Calculated properties

GeTeF₆ [R3̄, #148] by DFT-LDA => electron effective mass 0.23 m₀
YbHg₃ [P6₃/mmc, #194] by r²SCAN => largest phonon frequency in the Brillouin zone 104 cm-1, mean phonon frequency 59 cm-1, Debye temp. (from avg. phonon frequency) 112 K, width of the largest phonon bandgap 0 cm-1, zero-point energy (ZPE) 10.9 meV atom⁻¹, constant-volume specific heat capacity at 298 K 0.128 kJ/(kg K)
C8H12Br2O [P-1] by r²SCAN+rVV10 => ΔE_hull 128 meV atom⁻¹, atomization energy per atom 4.34 eV/atom, density 2.18 g/cm3
Mo₃W₂Ru [P4/mmm, #123] by TPSS => average DOS within approximately ±0.2 eV of the Fermi level 0.967 states/eV per atom
ZrO₂/crystalline TaZrN₂ interface, interfacial oxygen 7 nm⁻² by r²SCAN with HSE06 band edges (remark: a learned potential made the glass; doubtful) => Schottky barrier height for holes 3.496 eV
Li₂MgSi [P4̄3m, #215] by r²SCAN => ΔE_hull 7 meV atom⁻¹, atomization energy per atom 2.66 eV/atom, density 1.72 g/cm3
Y₃SbTe₂ [Immm, #71] by r²SCAN+rVV10 => number of electrons in occupied 4d states per Y atom 2.2, number of electrons in occupied 5s states per Sb atom 1.5, occupied Sb 5s band centre relative to E_F -10.17 eV, number of electrons in occupied 5p states per Sb atom 3.9, occupied Sb 5p band centre relative to E_F -3.21 eV, number of electrons in occupied 5s states per Te atom 1.6
BaSm₂CoO₅ [Immm, #71] by r²SCAN+U (remark: 4f levels left out) => calculated smallest valence-to-conduction band separation at the same k-point 2.28 eV
Sc₂Se₂S [C2/m, #12] by r²SCAN => K/G 1.43, longitudinal speed of sound 5.14 km s⁻¹, transverse wave speed c_T 3.10 km s⁻¹, mean sound velocity v_m 3.42 km s⁻¹, T_D 358 K, minimum lattice thermal conductivity κ_min 0.78 W/m·K
HoRu2Si2 [I4/mmm] by r²SCAN => electric field gradient V_zz at Ru 6.21 ×10²¹ V/m², Ru-site field-gradient asymmetry parameter 0.00, size of the Ru NMR quadrupolar coupling C_Q 69.1 MHz, frequency of the uppermost Ru NQR line 20.7 MHz, electric field gradient V_zz at Si 2.10 ×10²¹ V/m², Si-site field-gradient asymmetry parameter 0.00
LaAgPb [P6₃mc, #186] by r²SCAN (remark: metallic, and in good metals electrons carry most of the heat) => K/G 1.82, longitudinal speed of sound 3.46 km s⁻¹, transverse wave speed c_T 1.95 km s⁻¹, mean sound velocity v_m 2.17 km s⁻¹, T_D 213 K, minimum lattice thermal conductivity κ_min 0.45 W/m·K
K₂CdSiO₄ [Pca2₁, #29] by r²SCAN+rVV10 => calculated band-gap energy 3.32 eV
Sm₄HgS₂ [Cmcm, #63] by r²SCAN+rVV10 => heat of formation -1.54 eV/atom
Y₈NTe₃S₃ [R3̄m, #166] by r²SCAN+rVV10 => Drude plasma frequency 2.19 eV, rms electron group velocity at E_F 3.46 ×10⁵ m/s, ρλ 38.8 ×10⁻¹⁶ Ω m², smallest intraband plasma frequency 1.07 eV, largest principal value of ω_p 2.57 eV, ρλ product along the best axis 28.5 ×10⁻¹⁶ Ω m²
LaAs₂O₄Br [P4/mmm, #123] by GGA-PBEsol => lowest q = 0 optical phonon frequency ν_opt (minus sign if imaginary) -232.0 cm-1
Ni₂CoTe₃ [P2₁/m, #11] by r²SCAN+rVV10 => Co atomic magnetic moment μ(Co) 1.65 μ_B